{"formula": "NiAu6Zn5", "sg": "Immm", "xc": "r2SCAN", "real part of the dielectric constant at a wavelength of 633 nm": -19, "imaginary relative permittivity (2nk) at 633 nm": 14}
{"formula": "LiYMgCl6", "sg": "P-31c", "xc": "r2SCAN", "per-atom electron population of the occupied Y(4d) states": 1.6, "per-atom electron population of the occupied Cl(3p) states": 5.6, "VBM-referenced center of mass of the occupied Cl 3p partial DOS [eV]": -1.42}
{"formula": "Pd2BiTe", "sg": "Pbcm", "xc": "r2SCAN", "unscreened Drude plasma energy [eV]": 4.19, "lowest principal unscreened plasma frequency [eV]": 3.85, "lowest bulk plasmon energy [eV]": 10.73, "negative of the ratio of the real to the imaginary part of the permittivity at 633 nm": 0.99, "percentage of solar radiation absorbed by an opaque slab [%]": 28, "luminous transmittance of a 10 nm thick film [%]": 30}
{"formula": "Ba6PtSb2", "sg": "P-62m", "xc": "r2SCAN+rVV10", "total spin magnetization with SOC [μB per formula unit]": 0.88}
{"formula": "ordered In0.75Ga0.25N", "sg": "Cm", "case": "point defect Mg(In), at (0, 0, 0), Wyckoff 2a", "xc": "HSE06", "(−1/0) charge transition level above the VBM [eV]": 0.06, "(−1/0) charge transition level below the CBM [eV]": 0.96}
{"formula": "La2MgIrO6", "sg": "P21/c", "xc": "HSE06", "calculated Eg [eV]": 1.42}
{"formula": "AlN/Al0.5Ga0.5N heterojunction, pseudomorphic on AlN(0001)", "xc": "HSE06 with spin–orbit coupling", "ΔEc (Al0.5Ga0.5N relative to AlN) [eV]": -0.822, "calculated band gap of AlN [eV]": 5.64, "calculated band gap of Al0.5Ga0.5N [eV]": 4.37}
{"formula": "Sc4PtAg3", "sg": "P4/mmm", "xc": "PBEsol", "lowest optical-branch frequency at the BZ center (negative for an imaginary mode) [1/cm]": 55.53}
{"formula": "K5SnSb3", "sg": "P21/c", "xc": "r2SCAN+rVV10", "hull distance [meV atom⁻¹]": 0.0, "cohesive energy (E_coh) [eV atom⁻¹]": 2.39, "theoretical density [g cm⁻³]": 3.33, "formation energy with SOC [eV atom⁻¹]": -0.561}
{"formula": "ordered Ba1.5Sr0.5ZnWO6", "sg": "R3m", "case": "point defect N(O), Wyckoff position 9b at (0.17, 0.83, 0.08)", "xc": "r2SCAN with HSE06 band edges", "luminescence band width at 300 K for capture of an electron by the defect with charge 0 [eV]": 0.75}
{"formula": "Y2MgPd4Ge3", "sg": "P-4m2", "xc": "r2SCAN", "elastic constant C11 [GPa]": 154, "elastic constant C12 [GPa]": 78.8, "elastic constant C13 [GPa]": 107, "elastic constant C33 [GPa]": 144, "elastic constant C44 [GPa]": 34.9, "elastic constant C66 [GPa]": 33.9}
{"formula": "Nb11Mo", "sg": "Cmmm", "xc": "PET-OMat-S (machine-learned potential)", "formation energy per atom [eV atom⁻¹]": -0.01}
{"formula": "TiTaPtAl5", "sg": "P4/mmm", "xc": "rSCAN", "density of states N(E) averaged over approximately EF ± 0.2 eV [states/eV per atom]": 0.689}
{"formula": "ScCo4Ga8", "sg": "I4/mmm", "xc": "r2SCAN", "incompressibility [GPa]": 126}
{"formula": "Sc2IrIn8", "sg": "P4/mmm", "xc": "r2SCAN", "absorption cross section per particle volume (C_abs/V) for a small sphere immersed in water, 400 to 700 nm [μm²/μm³]": 13, "absorption cross section per particle volume (C_abs/V) for a small sphere immersed in water, 700 to 1350 nm [μm²/μm³]": 4.0}
{"formula": "Tm2Cu2In", "sg": "P4/mbm", "xc": "r2SCAN", "electrical resistivity along the a axis at 300 K [μΩ-cm]": 53, "c-axis resistivity at 300 K [μΩ-cm]": 25}